Crystal, Symmetry, Theory, Result
Ni2MnSnO6, R3, r2SCAN+U, conduction-band density-of-states effective mass 3.6 m₀; NC (300 K) 1.7e+20 per cm³; separation between the lowest conduction band and the next one of the same spin 0.55 eV; energy distance to the bottom of the conduction band of opposite spin 0.98 eV; hole mass 5.4 m₀; density-of-states mass md* for holes 11 m₀
SrPd(SO4)2, "R-3, no. 148", r2SCAN meta-GGA, conduction-band density-of-states effective mass 15 m₀; NC (300 K) 1.5e+21 per cm³; separation between the lowest conduction band and the next one of the same spin 0.01 eV; hole mass 5.3 m₀; density-of-states mass md* for holes 6.7 m₀; effective density of states in the valence band at 300 K 4.3e+20 per cm³